Simulation summary

Cs₃PbCe₃Te₈ (R3̄m) was studied in r2SCAN+rVV10, where its energy above hull equals 80 meV/atom, its cohesive energy equals 3.90 eV/atom, its states at Fermi level equals 0.77 per eV per atom, its unenhanced Sommerfeld coefficient equals 27.3 mJ/(mol K²) and its density equals 5.28 g/cm³.
Within r2SCAN, harmonic, at constant volume, Zn₄TeSe₃ (R3m) is found to have a harmonic heat capacity at 298 K by r2SCAN of 190.4 J/(mol K).